hexagonal Ti₃CuAl₃Ge₂ (P-62m); r²SCAN; intraband plasma frequency 1.11 eV; root mean square (RMS) electron velocity on the Fermi surface 1.51 ×10⁵ m/s; interconnect figure of merit ρλ 70.1 ×10⁻¹⁶ Ω m²; minimum unscreened plasma frequency 1.08 eV; Drude plasma energy (maximum over directions) 1.12 eV; ρλ product along the best axis 69.1 ×10⁻¹⁶ Ω m²
tetragonal Ca₂Ru₂GeSi (P4mm); r²SCAN; intraband plasma frequency 2.28 eV; root mean square (RMS) electron velocity on the Fermi surface 3.48 ×10⁵ m/s; interconnect figure of merit ρλ 35.0 ×10⁻¹⁶ Ω m²; minimum unscreened plasma frequency 1.23 eV; Drude plasma energy (maximum over directions) 2.66 eV; ρλ product along the best axis 26.8 ×10⁻¹⁶ Ω m²
monoclinic Pt₂Ag₅Au₅ (C2/m); r²SCAN; intraband plasma frequency 5.78 eV; root mean square (RMS) electron velocity on the Fermi surface 9.66 ×10⁵ m/s; interconnect figure of merit ρλ 14.9 ×10⁻¹⁶ Ω m²; minimum unscreened plasma frequency 5.07 eV; Drude plasma energy (maximum over directions) 6.54 eV; ρλ product along the best axis 12.4 ×10⁻¹⁶ Ω m²
rhombohedral AsP (R-3m); r²SCAN+rVV10; intraband plasma frequency 2.20 eV; root mean square (RMS) electron velocity on the Fermi surface 5.92 ×10⁵ m/s; interconnect figure of merit ρλ 63.3 ×10⁻¹⁶ Ω m²; minimum unscreened plasma frequency 1.47 eV; Drude plasma energy (maximum over directions) 2.49 eV; ρλ product along the best axis 52.1 ×10⁻¹⁶ Ω m²
hexagonal La₂RuIn₃ (P6₃/mmc); r²SCAN; intraband plasma frequency 2.50 eV; root mean square (RMS) electron velocity on the Fermi surface 4.51 ×10⁵ m/s; interconnect figure of merit ρλ 37.2 ×10⁻¹⁶ Ω m²; minimum unscreened plasma frequency 1.98 eV; Drude plasma energy (maximum over directions) 2.72 eV; ρλ product along the best axis 32.9 ×10⁻¹⁶ Ω m²
LaCoN (P42/mmc); r²SCAN; intraband plasma frequency 2.37 eV; root mean square (RMS) electron velocity on the Fermi surface 3.75 ×10⁵ m/s; interconnect figure of merit ρλ 33.5 ×10⁻¹⁶ Ω m²; minimum unscreened plasma frequency 0.35 eV; Drude plasma energy (maximum over directions) 2.89 eV; ρλ product along the best axis 22.6 ×10⁻¹⁶ Ω m²
Ti4CrRu3 (P4/mmm); r²SCAN; intraband plasma frequency 3.89 eV; root mean square (RMS) electron velocity on the Fermi surface 3.95 ×10⁵ m/s; interconnect figure of merit ρλ 15.4 ×10⁻¹⁶ Ω m²; minimum unscreened plasma frequency 2.76 eV; Drude plasma energy (maximum over directions) 4.35 eV; ρλ product along the best axis 12.2 ×10⁻¹⁶ Ω m²
orthorhombic ScNiB₄ (Pbam); r²SCAN; intraband plasma frequency 3.32 eV; root mean square (RMS) electron velocity on the Fermi surface 3.58 ×10⁵ m/s; interconnect figure of merit ρλ 17.1 ×10⁻¹⁶ Ω m²; minimum unscreened plasma frequency 2.35 eV; Drude plasma energy (maximum over directions) 4.22 eV; ρλ product along the best axis 11.0 ×10⁻¹⁶ Ω m²
trigonal Sr₃Fe₂SnO₉ (P-3m1); r²SCAN+U; intraband plasma frequency 1.61 eV; root mean square (RMS) electron velocity on the Fermi surface 3.65 ×10⁵ m/s; interconnect figure of merit ρλ 77.4 ×10⁻¹⁶ Ω m²; minimum unscreened plasma frequency 1.40 eV; Drude plasma energy (maximum over directions) 1.71 eV; ρλ product along the best axis 70.0 ×10⁻¹⁶ Ω m²
orthorhombic PdPtAl (Pnma); r²SCAN; intraband plasma frequency 4.79 eV; root mean square (RMS) electron velocity on the Fermi surface 6.23 ×10⁵ m/s; interconnect figure of merit ρλ 14.5 ×10⁻¹⁶ Ω m²; minimum unscreened plasma frequency 3.44 eV; Drude plasma energy (maximum over directions) 5.89 eV; ρλ product along the best axis 11.1 ×10⁻¹⁶ Ω m²
cubic Nb₄Al₂C (Fd-3m); r²SCAN; intraband plasma frequency 2.30 eV; root mean square (RMS) electron velocity on the Fermi surface 3.23 ×10⁵ m/s; interconnect figure of merit ρλ 32.0 ×10⁻¹⁶ Ω m²
tetragonal Y₂Pt₃GaGe₄ (P-4m2); r²SCAN; intraband plasma frequency 4.07 eV; root mean square (RMS) electron velocity on the Fermi surface 7.11 ×10⁵ m/s; interconnect figure of merit ρλ 22.6 ×10⁻¹⁶ Ω m²; minimum unscreened plasma frequency 2.02 eV; Drude plasma energy (maximum over directions) 4.78 eV; ρλ product along the best axis 17.0 ×10⁻¹⁶ Ω m²